r²SCAN gives NaLiS in P4/nmm, #129 a rms displacement along one axis at 0 K (Na) of 0.073 Å, a rms displacement along one axis at 0 K (Li) of 0.085 Å and a rms displacement along one axis at 0 K (S) of 0.055 Å.
r²SCAN gives TaV₂WMo₅ in Cmc2₁, #36 a mean Bader basin volume (Ta) of 16.2 Å³, a mean Bader basin volume (V) of 11.1 Å³, a mean Bader basin volume (W) of 17.9 Å³ and a mean Bader basin volume (Mo) of 16.4 Å³.
r²SCAN predicts that SrCrPa₂O₈ in Cmmm, #65 has a volume of 14.2 Å³ per atom.
r²SCAN gives Ca₂ScO₃ in Immm, #71 a quadrupole coupling size (Sc) of 14.4 MHz and a highest NQR line (Sc) of 3.06 MHz.
r²SCAN+rVV10 gives Ta3NbW2Ag2 in Pmm2 a density of states within about 0.2 eV of the Fermi level of 0.821 states/eV per atom.
r²SCAN+rVV10 predicts that SrSn3I8 in R-3m has an electron density of states mass of 0.55 m_e, an effective density of conduction states at 300 K of 1e+19 per cm³, a distance to the next conduction band of 0.53 eV, a hole mass of 1.0 m_e, a hole density of states mass of 2.8 m_e and an effective density of valence states at 300 K of 1.2e+20 per cm³.
r²SCAN+U gives SrFe₂(SO₃)₄ in P2/m, #10 an electron density of states mass of 14 m_e, an effective density of conduction states at 300 K of 1.4e+21 per cm³, a distance to the next conduction band of its spin of 0.05 eV, a hole mass of 5.5 m_e, a hole density of states mass of 5.1 m_e and an effective density of valence states at 300 K of 2.9e+20 per cm³.
N12 predicts that the (112̄0) face of SrZnOTe in P6₃mc, #186 (slab thickness = 4.2 Å) (remark: doubtful: it includes the strain energy of another functional's geometry) has a surface energy of 0.33 J/m².
HSE06 gives CuC5NH5Cl3 in P-1 a theoretical band gap of 2.71 eV.
r²SCAN predicts that Sc3MgO in Cm has a volume of 19.6 Å³ per atom.
PET-OMat-S (machine-learned potential) predicts that a neutral H interstitial in PbP2O6 in P21/c (72-atom cell, from the pure elements) has a defect formation energy of -0.09 eV.
r²SCAN predicts that ScIr3Si7 in R-3c has a density of 8.36 g/cm³, an energy above competing phases of -49 meV/atom, a cohesive energy of 5.99 eV/atom and a states at Fermi level of 0.04 per eV per atom. Measurements on it find a density of 8.403 g/cm³ (from lattice constants, X-ray diffraction).
r²SCAN gives wolframite-type scandium tantalate in P2/c, #13 (uniaxial [100] strain of +2%) a static permittivity of 22.6.
r²SCAN+rVV10 predicts that C₁₄H₁₁O₄Rb in C2/c, #15 has an electrons per atom (filled shells, O 2p) of 4.7 and a band centre from the valence band top (filled shells, O 2p) of -3.03 eV.
HSE06 gives Cs₂Cu₂USe₄ in C2/m, #12 a theoretical band gap of 1.81 eV.
r²SCAN+rVV10 predicts that AgSbCl₆ in P4₂/m, #84 has a field gradient Vzz (Ag) of 3.81 ×10²¹ V/m², a field gradient's asymmetry (Ag) of 0.00, a field gradient Vzz (Sb) of -3.07 ×10²¹ V/m², a field gradient's asymmetry (Sb) of 0.07, a quadrupole coupling size (Sb) of 40.3 MHz and a highest NQR line (Sb) of 12.1 MHz.